Calculated properties

1. Li6HfTi2N6 (space group P-3): r2SCAN unit cell volume (Z = 1) 138.9 Å³
2. inverse spinel Zn2SnO4 (space group P4_122): r2SCAN unit cell volume (28 atoms) 324.2 Å³
3. Pr6MnPt7Cd16 (space group Fm-3m): PBE unit cell volume 2629 Å³, number of atoms in the cell 120
4. Sn3CdS4 (space group P-43m): AM05 unit cell volume 256.1 Å³, number of atoms in the cell 8
5. HfScSi (space group Ima2): r2SCAN unit cell volume 230.2 Å³, number of formula units Z 4, volume per atom 19.19 Å³
6. AlB2-type ZrB2 (space group P6/mmm): PBEsol unit cell volume (Z = 1) 30.23 Å³
7. Ba2Ti2S5O (space group I4/mmm): PBEsol unit cell volume (Z = 2) 399.8 Å³
8. RhPt8Ga6 (space group R-3): r2SCAN unit cell volume (hexagonal axes) 708.3 Å³, number of formula units Z 3
9. Ca2PtAu (space group Amm2): PET-OMat-S (machine-learned potential) unit cell volume (Z = 2) 195.9 Å³
10. beta-tridymite SiO2 (space group P6_3/mmc): SevenNet-0 (machine-learned potential) unit cell volume 207.4 Å³, number of formula units Z 4
11. Ta7CrFe8Sb8 (space group F-43m): r2SCAN unit cell volume 1654 Å³, number of formula units Z 4
12. TiMoN (space group Imma): SevenNet-l3i5 (machine-learned potential) (remark: doubtful: it relaxed to a cell whose proportions differ from the given one's by over 8%) unit cell volume 145.7 Å³, number of formula units Z 4, volume per atom 12.15 Å³
13. NbGeSb (space group P4/nmm): vdW-DF-cx unit cell volume 112.9 Å³, number of atoms in the cell 6, volume per atom 18.81 Å³
14. La2PtSi2 (space group C2/m): r2SCAN unit cell volume (Z = 4) 474.4 Å³
15. NiMoF6 (space group R-3): vdW-DF2 unit cell volume (hexagonal axes, Z = 3) 318.2 Å³, volume per atom 13.26 Å³
16. Ga3AlO6 (space group R3): PET-OMAD-S (machine-learned potential) unit cell volume (hexagonal axes) 282.7 Å³, number of formula units Z 3
17. cubic Na2MoO4: PBE0 unit cell volume (Z = 8) 757.1 Å³
18. C28H14Br2N4 (space group P-1): r2SCAN+D3(BJ) unit cell volume (Z = 1) 517.4 Å³
19. Zn6S3TeSe2 (space group C2): r2SCAN unit cell volume (24 atoms) 527.7 Å³, volume per atom 21.99 Å³
20. LiC2HO2 (space group P-1): r2SCAN unit cell volume (Z = 2) 116.8 Å³
21. rock-salt CdS: r2SCAN unit cell volume 162.2 Å³, number of formula units Z 4
22. Th2PdZn16 (space group R3m): r2SCAN unit cell volume (hexagonal axes) 909.1 Å³, number of formula units Z 3
23. Y2SiI2 (space group R-3m): r2SCAN+D3(BJ) unit cell volume (hexagonal axes) 484.9 Å³, number of formula units Z 3
24. Y12Ni4Cu3 (space group Immm): r2SCAN unit cell volume 910.1 Å³, number of atoms in the cell 38